We ran DFT-r2SCAN on Sc3CoGa3Sn2 in P-62m and found that its hull distance is 38 meV atom⁻¹, its cohesive energy (E$_{coh}$) is 4.08 eV/atom, its N(E$_F$) is 0.37 per eV per atom, its γ$_{band}$ is 7.83 mJ/(mol K²), its crystallographic density D$_x$ is 6.22 g/cm^3 and its ΔH$_f$ (incl. SOC) is -0.545 eV/atom.
We ran DFT-r2SCAN on HfPd2Zn3 in P4mm and found that its hull distance is 86 meV atom⁻¹, its cohesive energy (E$_{coh}$) is 3.59 eV/atom, its N(E$_F$) is 0.44 per eV per atom, its γ$_{band}$ is 6.18 mJ/(mol K²), its crystallographic density D$_x$ is 10.6 g/cm^3 and its ΔH$_f$ (incl. SOC) is -0.431 eV/atom.
When Nb$_{18}$P$_3$O$_{50}$ in P1 is calculated with DFT-r2SCAN, the hull distance is 53 meV atom⁻¹, the cohesive energy (E$_{coh}$) is 6.54 eV/atom, the N(E$_F$) is 0.13 per eV per atom, the γ$_{band}$ is 21.3 mJ/(mol K²) and the crystallographic density D$_x$ is 4.41 g/cm^3.
When CaHf$_4$N$_5$ in R$\bar{3}$m is calculated with DFT-r2SCAN, the hull distance is 18 meV atom⁻¹, the cohesive energy (E$_{coh}$) is 7.01 eV/atom, the N(E$_F$) is 0.25 per eV per atom, the γ$_{band}$ is 5.9 mJ/(mol K²), the crystallographic density D$_x$ is 11.31 g/cm^3 and the ΔH$_f$ (incl. SOC) is -1.861 eV/atom.
When WCoNi$_4$ in C2/m is calculated with DFT-r2SCAN, the hull distance is 60 meV atom⁻¹, the cohesive energy (E$_{coh}$) is 5.21 eV/atom, the N(E$_F$) is 0.61 per eV per atom, the γ$_{band}$ is 8.64 mJ/(mol K²), the crystallographic density D$_x$ is 11.67 g/cm^3 and the ΔH$_f$ (incl. SOC) is 0.011 eV/atom.
When CsTcBr$_6$ in C2/m is calculated with r2SCAN+rVV10, the hull distance is 97 meV atom⁻¹, the cohesive energy (E$_{coh}$) is 2.89 eV/atom, the N(E$_F$) is 0.54 per eV per atom, the γ$_{band}$ is 10.16 mJ/(mol K²) and the crystallographic density D$_x$ is 4.32 g/cm^3.
When La5Fe3Ga2 in I213 is calculated with DFT-r2SCAN, the hull distance is 236 meV atom⁻¹, the cohesive energy (E$_{coh}$) is 4.00 eV/atom, the N(E$_F$) is 0.75 per eV per atom, the γ$_{band}$ is 17.6 mJ/(mol K²) and the crystallographic density D$_x$ is 6.83 g/cm^3.
We ran DFT-r2SCAN on La$_2$Rh$_2$AsPO$_2$ in P4mm and found that its hull distance is 0.0 meV atom⁻¹, its cohesive energy (E$_{coh}$) is 6.06 eV/atom, its N(E$_F$) is 0.36 per eV per atom, its γ$_{band}$ is 6.80 mJ/(mol K²) and its crystallographic density D$_x$ is 7.22 g/cm^3.
When Dy$_2$Ru$_3$Ge$_5$ in Ibam is calculated with DFT-r2SCAN, the hull distance is 0.0 meV atom⁻¹, the N(E$_F$) is 0.14 per eV per atom, the γ$_{band}$ is 3.4 mJ/(mol K²) and the crystallographic density D$_x$ is 9.44 g/cm^3.
When Hf$_3$Ni$_3$PdAs$_4$ in Pm is calculated with DFT-r2SCAN, the hull distance is 30 meV atom⁻¹, the cohesive energy (E$_{coh}$) is 5.21 eV/atom, the N(E$_F$) is 0.10 per eV per atom, the γ$_{band}$ is 2.5 mJ/(mol K²), the crystallographic density D$_x$ is 10.31 g/cm^3 and the ΔH$_f$ (incl. SOC) is -0.786 eV/atom.
We ran DFT-r2SCAN on HfV2 in P63/mmc and found that its hull distance is 21 meV atom⁻¹, its cohesive energy (E$_{coh}$) is 5.21 eV/atom, its N(E$_F$) is 1.43 per eV per atom, its γ$_{band}$ is 10.11 mJ/(mol K²), its crystallographic density D$_x$ is 9.31 g/cm^3 and its ΔH$_f$ (incl. SOC) is 0.015 eV/atom. As measured, HfV2 (Laves C15, Fd-3m) has a density of 9.3 g/cm³. As measured, HfV2 (Laves phase, Fd-3m) has a Sommerfeld coefficient of 65.1 mJ/(mol K²).
When Ta$_2$NbRh in Fm$\bar{3}$m is calculated with DFT-r2SCAN, the hull distance is 56 meV atom⁻¹, the cohesive energy (E$_{coh}$) is 7.24 eV/atom, the N(E$_F$) is 0.49 per eV per atom, the γ$_{band}$ is 4.60 mJ/(mol K²), the crystallographic density D$_x$ is 13.92 g/cm^3 and the ΔH$_f$ (incl. SOC) is -0.300 eV/atom.